First-principles data

Q: What does Boltzmann equation in PET-MAD, on a structure that the potential relaxed and DFT didn't give for MgAl2WN4 [P63/mmc] (temperature: 300)?
A: The relative coherence contribution to the lattice thermal conductivity at 300 K (BTE, machine-learned potential) is 0.29 %, the 4-phonon scattering normalised by total scattering for heat-transporting modes at 300 K (phonon Boltzmann equation, MLFF) is 2.3 %, the phonon mean free path at 50% cumulative lattice thermal conductivity at 300 K (BTE, machine-learning potential) is 90.0 nm, the phonon thermal conductivity along a at 300 K from the BTE with MLIP force constants is 71.16 W m⁻¹ K⁻¹, the κ_ph,b (300 K, MLIP + BTE) is 71.16 W m⁻¹ K⁻¹ and the MLIP-based BTE lattice thermal conductivity along c at 300 K is 24.57 W m⁻¹ K⁻¹.

Task: estimate the r²SCAN result for CuPS3 [P42/mnm] (at 4 GPa).
Answer: average electron effective mass 1.76 m0

Task: estimate the r²SCAN+rVV10 result for AgRe4O8F13 [C2, monoclinic].
Answer: shortest Re–O bond length 1.67 angstrom, shortest Re–F bond length 1.83 angstrom and shortest Ag–F bond length 2.57 angstrom

Q: What does r²SCAN+U give for Ba4SrFeW2O12 [P2/m, monoclinic]?
A: The calculated band gap is 2.09 eV.

Task: estimate the G0W0@r²SCAN result for NaAl(SO4)2 [C2/m, monoclinic].
Answer: calculated fundamental band gap from G₀W₀ 9.88 eV

Task: estimate the r²SCAN result for L12 Mn3Ir (remark: metallic, and in good metals electrons carry most of the heat).
Answer: B/G 1.53, compressional wave velocity 5.02 km s⁻¹, transverse sound velocity 2.97 km s⁻¹, average acoustic velocity 3.29 km s⁻¹, Debye temperature T_D 407 K and amorphous limit of the lattice thermal conductivity 1.1 W m⁻¹ K⁻¹

Q: What does r²SCAN give for Sc4P3 [I4/mmm, tetragonal]?
A: The bulk modulus K is 88 GPa.

Task: estimate the G0W0+BSE result for GaPbIO6 [P312] (+1% biaxial strain in the (0001) plane, other dimensions held).
Answer: binding energy of the lowest Q = 0 exciton 0.537 eV, lowest dipole-allowed exciton energy 4.184 eV and refractive index at λ = 589 nm from the Bethe–Salpeter equation 2.020